compound, functional, result
TbHg (100)/BaTe2 (101), r²SCAN+rVV10, d_min (film–substrate) 3.01 Å; interface dipole barrier -0.0593 eV
P21/c MoO2(100) on P3121 GeO2(10-10), r²SCAN+rVV10, d_min (film–substrate) 1.76 Å
AuZn (100)/tetragonal BaTiO3 (100), r²SCAN+rVV10, d_min (film–substrate) 2.02 Å; interface dipole barrier -0.04 eV
Fm-3m Cu(100) on I4/mmm Ca4Sb2O(001), r²SCAN+rVV10, d_min (film–substrate) 2.65 Å; interface dipole barrier 1.69 eV
body-centered cubic W (110)/Ca2Nb2O7 (110), r²SCAN+rVV10, d_min (film–substrate) 2.00 Å; interface dipole barrier 1.72 eV
La2Sn2O7 (100)/hexagonal GaN (11-20), r²SCAN+rVV10, d_min (film–substrate) 1.87 Å
I4/mcm Hf2Ge(211) on P42/mnm SnO2(100), r²SCAN+rVV10, d_min (film–substrate) 1.95 Å; interface dipole barrier -1.63 eV
P-6m2 WN(0001) on Pbam Ca2SnO4(010), r²SCAN+rVV10, d_min (film–substrate) 1.71 Å; interface dipole barrier 0.94 eV
LaMg2 (111)/InSiTe3 (0001), r²SCAN+rVV10, d_min (film–substrate) 2.73 Å; interface dipole barrier -1.47 eV
Ir (100)/BaWO4 (001), r²SCAN+rVV10, d_min (film–substrate) 2.07 Å; interface dipole barrier 1.79 eV
TaP (001)/Cu3Al (001), r²SCAN+rVV10, d_min (film–substrate) 2.48 Å; work function difference (TaP minus Cu3Al) -0.136 eV
Nb21S8 (110)/LiI (100), r²SCAN+rVV10, d_min (film–substrate) 2.83 Å
TaAs (001)/Sc4C3 (100), r²SCAN+rVV10, d_min (film–substrate) 2.08 Å
TaB2 (0001)/Li3N (10-10), r²SCAN+rVV10, d_min (film–substrate) 1.88 Å; interface dipole barrier 3.21 eV
monoclinic MoO2 (10-1)/KErS2 (10-14), r²SCAN+rVV10, d_min (film–substrate) 2.29 Å; interface dipole barrier 1.81 eV
Ti (0001)/Ba2TiO4 (10-1), r²SCAN+rVV10, d_min (film–substrate) 1.98 Å; interface dipole barrier 3.05 eV
TaO2 (100)/MoSe2 (0001), r²SCAN+rVV10, d_min (film–substrate) 3.14 Å; interface dipole barrier -0.01 eV
Imma SiB3(010) on Pn-3m Cu2O(110), r²SCAN+rVV10, d_min (film–substrate) 1.68 Å
RuO2 (110)/Ba2PdF6 (100), r²SCAN+rVV10, d_min (film–substrate) 2.03 Å; interface dipole barrier 0.67 eV
NaInS2 (10-14)/Cu3VSe4 (100), r²SCAN+rVV10, d_min (film–substrate) 2.16 Å
P63/mcm Zr5Si3(10-10) on F-43m ScPtSb(110), r²SCAN+rVV10, d_min (film–substrate) 2.74 Å; interface dipole barrier -0.271 eV
Cu3Au (100)/Bi2TeO6 (010), r²SCAN+rVV10, d_min (film–substrate) 1.97 Å; interface dipole barrier -1.06 eV
Ni3P (110)/Bi2Te2Se (0001), r²SCAN+rVV10, d_min (film–substrate) 2.53 Å
YAg (110)/cubic GaN (110), r²SCAN+rVV10, d_min (film–substrate) 2.24 Å; interface dipole barrier -1.13 eV
NiB (110)/LaCuOS (102), r²SCAN+rVV10, d_min (film–substrate) 1.90 Å; interface dipole barrier 0.805 eV
NiSb2 (101)/Na3OCl (100), r²SCAN+rVV10, d_min (film–substrate) 2.21 Å; interface dipole barrier 2.92 eV
TiRe (110)/Cu2O (110), r²SCAN+rVV10, d_min (film–substrate) 2.01 Å; interface dipole barrier 0.89 eV
Pnma Ni2Si(001) on R-3c Ba3W2O9(01-12), r²SCAN+rVV10, d_min (film–substrate) 1.76 Å; interface dipole barrier 1.49 eV
Ta2C (10-10)/rhombohedral Ga2O3 (10-11), r²SCAN+rVV10, d_min (film–substrate) 1.96 Å; interface dipole barrier -0.46 eV
"Fe (110)/MgF2 (101), coincidence cell 2", r²SCAN+rVV10, d_min (film–substrate) 2.09 Å; interface dipole barrier 0.945 eV
Pm-3m MgPd(110) on Cmcm SnSe(010), r²SCAN+rVV10, d_min (film–substrate) 2.68 Å; interface dipole barrier 0.20 eV
Fm-3m Pt(100) on I4/mcm KN3(112), r²SCAN+rVV10, d_min (film–substrate) 2.10 Å; interface dipole barrier 2.85 eV